Simulation summary

At the r2SCAN level, Y2Cu2Ag in P4/mbm shows an ωp of 4.09 eV, a root-mean-square Fermi velocity of 3.97 ×10⁵ m/s, a ρλ of 13.6 ×10⁻¹⁶ Ω m², a ħω_p,min of 4.01 eV, a plasma frequency along the direction where it is highest of 4.24 eV and a ρλ product along the best axis of 11.3 ×10⁻¹⁶ Ω m².

According to GW (G₀W₀@HSE06), Ba4Zr3S10 in I4/mmm has a calculated Eg (direct) of 1.840 eV.